DFT results

ZnGaAsS (R3m, no. 160), S-site vacancy by r2SCAN with HSE06 band edges (remark: further charges may be stable) -> charge-state transition level (0/2+) referenced to the VBM 0.42 eV, charge-state transition level (0/2+) under the CBM 1.50 eV, charge-state transition level (2−/0) referenced to the VBM 1.53 eV, charge-state transition level (2−/0) under the CBM 0.39 eV
BiAsSe (Pnma, no. 62), at 300 K by r2SCAN+rVV10 -> median free path of the heat carriers 15 nm, median heat-carrier speed 1.5 km s⁻¹, median lifetime of heat-carrying phonons 12 ps
Ag2MgHfO4 (Pnnm, no. 58) by r2SCAN -> formation enthalpy -2.2 eV atom⁻¹
Rb2KAu3Sb2 (R-3m, no. 166) by r2SCAN+rVV10 -> m_h* (ab plane) 0.86 mₑ, m_h* along c 0.35 mₑ
BaZn9Al2 (I41/amd) by r2SCAN -> EFG V_zz (Ba) 0.78 ×10²¹ V/m², η_Q(Ba) 0.00, magnitude of the Ba quadrupole coupling constant 4.47 MHz, Ba NQR frequency ν_NQR (highest line) 2.24 MHz, EFG V_zz (Al) 1.47 ×10²¹ V/m², η_Q(Al) 0.74
MgCd2Hg2Te5 (Imm2, no. 44), +1.5% biaxial strain in the (001) plane by r2SCAN -> atomic volume 35 A^3/atom
tetragonal InGaAs2 (112) [zincblende (110)]/cubic CuBr (110) junction by HSE06 (remark: not checked against measurements) -> valence band step from CuBr to InGaAs2 0.52 eV, conduction band step from CuBr to InGaAs2 -1.07 eV
Ca3Au4Al4 (Immm, no. 71) by r2SCAN -> free-carrier plasma frequency 4.30 eV, root-mean-square Fermi velocity 5.91 ×10⁵ m/s, resistivity–mean free path product (ρλ) 18.0 ×10⁻¹⁶ Ω m², minimum plasma frequency 3.91 eV, maximum Drude plasma frequency 4.69 eV, ρ_0λ along the best axis 15.8 ×10⁻¹⁶ Ω m²
MgTe (magnesium telluride) (F-43m, no. 216), temperature: 300 by Boltzmann equation in PET-MAD, on a structure that the potential relaxed and DFT didn't -> MLIP-BTE fraction of phonon thermal conductivity arising from intermode tunneling at 300 K 1.00 %, fractional four-phonon scattering rate Γ_4/Γ_tot of heat-carrying phonons at 300 K from the Boltzmann transport equation (BTE) using an ML interatomic potential 19.0 %, thermal-conductivity-weighted median phonon mean free path at 300 K from the BTE with a machine-learning interatomic potential 202.2 nm, lattice contribution to the a-axis thermal conductivity at 300 K (MLFF + BTE) 17.12 W/(m·K), κ_ph,b (300 K, MLIP + BTE) 17.12 W/(m·K), κ_L,c(300 K) from MLIP + phonon BTE 17.12 W/(m·K)
BaSi contact on ZnO (10-10) by r2SCAN with HSE06 band edges (remark: this method failed its lab check) -> Schottky barrier height for electrons -0.05 eV, Schottky barrier height for holes 2.55 eV
Nb4CuInC2 (P-6m2, no. 187) by r2SCAN -> atomic volume 15 A^3/atom
Ba3Sb2O8 (R-3m, no. 166) by G0W0 with spin-orbit coupling -> calculated electronic band gap 5.5 eV
CrB-type ThPt by r2SCAN -> phonon energy at 50% accumulation of the 77 K electrical resistivity 8.3 meV
CaNb4O11 (P6322, no. 182) by r2SCAN -> position of the strongest Raman peak 153 cm-1, integrated intensity of the strongest Raman line as a percentage of the total 19, absolute Raman efficiency of the dominant peak 290 ×10⁻⁹ per cm per sr, Raman efficiency summed over all modes 1500 ×10⁻⁹ per cm per sr, mean ε_∞ 5.51
CaCuTi(PO4)3 (R3c) by r2SCAN -> magnetic moment per atom 0.0 μ_B/atom
TiTe2 (titanium ditelluride) (P63mc, no. 186) by r2SCAN+rVV10 -> distance between the nearest titanium and tellurium atoms 2.76 Å